DFT results

Task: estimate the DFT (r2SCAN) result for TaPd$_3$Au in No. 12.
Answer: worst-axis resistivity scaling figure of merit ρ$_0$ × λ 35.8 ×10⁻¹⁶ Ω m²

Task: estimate the DFT (r2SCAN) result for Au$_5$Zn$_4$ in No. 193.
Answer: worst-axis resistivity scaling figure of merit ρ$_0$ × λ 14.4 ×10⁻¹⁶ Ω m²

Task: estimate the r2SCAN+rVV10 result for Ba2SrInO in P4/mmm.
Answer: worst-axis resistivity scaling figure of merit ρ$_0$ × λ 54.7 ×10⁻¹⁶ Ω m²

Q: What does DFT (r2SCAN) give for CdPtSbO$_6$ in No. 163?
A: The worst-axis resistivity scaling figure of merit ρ$_0$ × λ is 51.9 ×10⁻¹⁶ Ω m² and the charge-current spin polarization P$_j$ is -99 %.

Q: What does r2SCAN+rVV10 give for Ba$_2$Au$_2$P in No. 12?
A: The worst-axis resistivity scaling figure of merit ρ$_0$ × λ is 104 ×10⁻¹⁶ Ω m².

Q: What does DFT (r2SCAN) give for PdAu$_2$Zn in No. 123?
A: The worst-axis resistivity scaling figure of merit ρ$_0$ × λ is 30.6 ×10⁻¹⁶ Ω m².

Q: What does DFT (r2SCAN) give for PdPt in No. 59?
A: The worst-axis resistivity scaling figure of merit ρ$_0$ × λ is 6.48 ×10⁻¹⁶ Ω m² and the charge-current spin polarization P$_j$ is 3 %.

Task: estimate the DFT (r2SCAN) result for Ca3Mg2In3 in Immm.
Answer: worst-axis resistivity scaling figure of merit ρ$_0$ × λ 30.6 ×10⁻¹⁶ Ω m²

Task: estimate the DFT (r2SCAN) result for ScSb$_2$ in No. 62.
Answer: worst-axis resistivity scaling figure of merit ρ$_0$ × λ 43.8 ×10⁻¹⁶ Ω m²

Q: What does DFT (r2SCAN) give for Mo$_5$NiRh$_6$ in No. 71?
A: The worst-axis resistivity scaling figure of merit ρ$_0$ × λ is 18.5 ×10⁻¹⁶ Ω m².

Q: What does DFT (r2SCAN) give for Cr$_2$Pd$_9$Cu in No. 123?
A: The worst-axis resistivity scaling figure of merit ρ$_0$ × λ is 13.7 ×10⁻¹⁶ Ω m².

Task: estimate the DFT (r2SCAN) result for CeRuSiH in No. 129.
Answer: worst-axis resistivity scaling figure of merit ρ$_0$ × λ 51.2 ×10⁻¹⁶ Ω m²